r²SCAN+rVV10 gives Rb2KTlI4 [P2/m] a unit-cell volume of 364.4 Å³ and a number of atoms in the cell of 8. r²SCAN+rVV10 predicts that Ta3H2 [Cccm] has a unit-cell volume (20 atoms) of 234.0 Å³. MACE-MPA-0 (machine-learned potential) predicts that Bi2Te3O10 [C2/c] (remark: doubtful: it relaxed to a cell whose proportions differ from the given one's by over 8%) has a unit-cell volume of 1057 Å³, a number of formula units Z of 4 and a volume per atom of 17.62 Å³. DFT-PBEsol gives NaInH4 [Cmcm] a unit-cell volume of 348.4 Å³ and a number of formula units Z of 4. HSE06+D3(BJ) gives WSTe [Pm] a unit-cell volume of 123.1 Å³, a number of atoms in the cell of 6 and a volume per atom of 20.51 Å³. HSE06+D3 gives SrMg2Br6 [R-3] a unit-cell volume (hexagonal axes, 27 atoms) of 771.1 Å³. DFT-r2SCAN predicts that Ca3Pd4Si2 [C2/m] has a unit-cell volume (Z = 2) of 371.0 Å³. DFT-PBE gives WGe2 [I4/mmm] a unit-cell volume of 93.31 Å³ and a number of atoms in the cell of 6. MACE-MPA-0 (machine-learned potential) gives fluorite-type PtSn2 a unit-cell volume (Z = 4) of 282.3 Å³ and a volume per atom of 23.52 Å³. DFT-PBE predicts that Nb2Co3Pb [P63/mmc] has a unit-cell volume (12 atoms) of 179.3 Å³. DFT-r2SCAN gives cubic PbTiO3 [Pm-3m] a unit-cell volume (Z = 1) of 61.15 Å³ and a volume per atom of 12.23 Å³. MACE-MPA-0 (machine-learned potential) gives HfTi3N4 [P4/mmm] a unit-cell volume of 81.88 Å³, a number of formula units Z of 1 and a volume per atom of 10.23 Å³. MACE-MPA-0 (machine-learned potential) gives RhNi2Cu [Cmmm] a unit-cell volume (8 atoms) of 97.40 Å³ and a volume per atom of 12.18 Å³. r²SCAN+rVV10 predicts that La3BiO7 [Cmcm] has a unit-cell volume (Z = 4) of 697.0 Å³ and a volume per atom of 15.84 Å³. DFT-r2SCAN gives Tl3Nb4O12 [R-3m] a unit-cell volume (hexagonal axes) of 894.3 Å³ and a number of atoms in the cell of 57. r²SCAN+rVV10 predicts that Ag2InAs [Pmm2] has a unit-cell volume (16 atoms) of 361.0 Å³. DFT (LDA) gives TiS [P-6m2] a unit-cell volume of 28.21 Å³ and a number of atoms in the cell of 2. PET-MAD-S 1.6 (machine-learned potential) gives Na6LiCuS4 [C2/m] a unit-cell volume of 537.2 Å³, a number of atoms in the cell of 24 and a volume per atom of 22.38 Å³. DFT (LDA) predicts that ordered MgS0.8Se0.2 [I4/mmm] has a unit-cell volume of 349.2 Å³, a number of atoms in the cell of 20 and a volume per atom of 17.46 Å³. rVV10 predicts that Hf3TaSe6Te2 [P2/m] has a unit-cell volume of 316.6 Å³ and a number of atoms in the cell of 12. DFT-r2SCAN gives SnHg2Se2Te [Imm2] (remark: doubtful: it relaxed to a cell whose proportions differ from the given one's by over 8%) a unit-cell volume of 367.5 Å³ and a number of formula units Z of 2. DFT-r2SCAN gives Au3Ga2Al [Pmmn] a unit-cell volume of 208.4 Å³, a number of atoms in the cell of 12 and a volume per atom of 17.37 Å³. r²SCAN+rVV10 predicts that TlLu2CuS4 [P2/m] has a unit-cell volume of 349.6 Å³, a number of formula units Z of 2 and a volume per atom of 21.85 Å³. DFT-PBEsol gives Ti2Sn3 [Fdd2] a unit-cell volume (40 atoms) of 828.1 Å³ and a volume per atom of 20.70 Å³. DFT-r2SCAN predicts that Ta2VFeCo2 [C2/m] has a unit-cell volume of 155.2 Å³ and a number of atoms in the cell of 12. DFT-r2SCAN predicts that Pt7Ge2Si2 [P3m1] has a unit-cell volume (Z = 1) of 181.5 Å³ and a volume per atom of 16.50 Å³. PBE0 gives TlBiF4 [P21/m] a unit-cell volume of 203.3 Å³ and a number of atoms in the cell of 12. PET-MAD-S 1.6 (machine-learned potential) gives HfTiTa8Mo2 [P-1] a unit-cell volume (12 atoms) of 215.2 Å³. r²SCAN+rVV10 predicts that BBi [Im-3] has a unit-cell volume of 1051 Å³ and a number of formula units Z of 24. DFT-PBEsol gives ordered Ge0.5Si0.5O2 [C2] a unit-cell volume of 375.4 Å³, a number of atoms in the cell of 24 and a volume per atom of 15.64 Å³. PET-OMat-S (machine-learned potential) gives Yb2RbTlS2Se2 [R3m] a unit-cell volume (hexagonal axes, 24 atoms) of 666.7 Å³. BLYP predicts that Ba2YGaTe5 [Cmc21] has a unit-cell volume (36 atoms) of 1423 Å³.